Calculations on fluorite titania in #225 with rigid-ion Morse (force field) yield a unit cell volume of 119.4 Å³ and a number of atoms in the cell of 12.
Calculations on Al$_3$InP$_2$As$_2$ in #156 with optB88-vdW yield a unit cell volume (8 atoms) of 188.5 Å³.
Calculations on AlCoIrHf in #119 with HSE06 hybrid DFT yield a unit cell volume of 120.0 Å³, a number of atoms in the cell of 8 and a volume per atom of 15.00 Å³.
With DFT (PBEsol), we obtain for InCuMg$_5$ in #123 a unit cell volume (7 atoms) of 145.2 Å³.